Computed values

PET-MAD-S 1.6+D3(BJ) (machine-learned potential) gives SbClBr2 (P1, #1) a volume of the unit cell (8 atoms) of 272.8 Å³ and a volume per atom of 34.10 Å³.

sX-LDA gives Hf3Pt (Pm-3n) a unit cell volume (Z = 2) of 146.0 Å³.

PBE+D3(BJ) predicts that AlB2As3 (P-6m2, #187) has a unit-cell volume (12 atoms) of 210.8 Å³.

GFN1-xTB (tight binding) gives Al7Ga2P3As6 (Cm, #8) a cell volume V of 785.9 Å³ and a number of atoms in the cell of 36.

r2SCAN predicts that ZrAgSn (Pnma, #62) has a unit cell volume of 249.1 Å³, a number of formula units Z of 4 and a volume per atom of 20.76 Å³.

LDA predicts that TlNaO (P4/nmm) has a unit-cell volume (6 atoms) of 113.7 Å³.

PBE0-1/3 predicts that Ga6PSb3As2 (C2) has a unit cell volume of 601.0 Å³ and a number of atoms in the cell of 24.

r2SCAN predicts that KPd2O3 (R-3m, #166) has a conventional cell volume (hexagonal axes, 36 atoms) of 597.2 Å³ and a volume per atom of 16.59 Å³.

LDA gives Y2BiO2 (I4/mmm, #139) a conventional cell volume of 190.0 Å³, a number of atoms in the cell of 10 and a volume per atom of 19.00 Å³.

OFR2 gives Na4GaCl5 (C2/m, #12) a volume of the unit cell (20 atoms) of 439.6 Å³.

r2SCAN gives Na2TcPb (P-6m2) a volume of the unit cell (Z = 20) of 2006 Å³.

SevenNet-0 (machine-learned potential) predicts that NaAg4Bi2 (R-3m, #166) has a cell volume V (hexagonal axes) of 507.8 Å³ and a number of atoms in the cell of 21.

vdW-DF3-opt2 gives Cd2SSe (I-42d, #122) a unit cell volume of 434.8 Å³ and a number of formula units Z of 4.

PET-OMat-S+D3(BJ) (machine-learned potential) predicts that Cs2MnS2 (Ibam, #72) has a cell volume V of 646.3 Å³ and a number of atoms in the cell of 20.

LAK gives RbNaZn2P2 (P-3m1, #164) a volume of the unit cell of 140.2 Å³ and a number of formula units Z of 1.

PBE+D4 gives B32 sodium thallide a volume of the unit cell (Z = 8) of 439.4 Å³.

Hartree-Fock+SOC predicts that PbHgSTe (Pmm2, #25) has a unit-cell volume (8 atoms) of 306.7 Å³.

r2SCAN+rVV10 predicts that K2CdPo2 (Ibam, #72) has a conventional cell volume of 795.6 Å³ and a number of formula units Z of 4.

HSE06 gives MgNi2O4 (I41/amd) a unit cell volume of 275.8 Å³ and a number of atoms in the cell of 28.

r2SCAN gives Mg2Cd2ZnS5 (Imm2, #44) a conventional cell volume (20 atoms) of 461.0 Å³.

HSE06 predicts that NaLiHgO2 (P4/nmm, #129) has a unit cell volume of 149.2 Å³, a number of atoms in the cell of 10 and a volume per atom of 14.92 Å³.

PBEsol predicts that titanium carbide (TiC) (P3m1, #156) has a volume of the unit cell of 110.8 Å³ and a number of formula units Z of 5.

r2SCAN gives CsCl-type YZn a unit-cell volume (2 atoms) of 45.36 Å³.

SCAN+rVV10 gives Ni2Al3 (I4/mmm, #139) a cell volume V (Z = 2) of 123.4 Å³.

r2SCAN predicts that Mo3Ru2B2C2 (R3m, #160) has a cell volume (hexagonal axes, Z = 3) of 295.6 Å³.

SCAN gives zinc telluride (ZnTe) a unit-cell volume of 225.8 Å³, a number of formula units Z of 4 and a volume per atom of 28.22 Å³.

PET-OMat-S (machine-learned potential) predicts that Y2Sc4AlN7 (R3m, #160) has a cell volume V (hexagonal axes, Z = 3) of 503.1 Å³.

r2SCAN+U gives tetragonal cerium vanadate (I41/amd, #141) a unit cell volume (24 atoms) of 355.9 Å³ and a volume per atom of 14.83 Å³.

optB86b-vdW gives rhodium metal (Rh) a cell volume V (4 atoms) of 55.12 Å³.

LAK gives Ag2IBr (P4/mmm, #123) a volume of the unit cell (4 atoms) of 115.6 Å³.

r2SCAN predicts that AcAs (Fm-3m, #225) has a unit cell volume (Z = 4) of 267.5 Å³.

r2SCAN+rVV10 predicts that Zn(NH3)2(NH2)Br (P21/c) has a unit cell volume of 541.3 Å³ and a number of formula units Z of 4.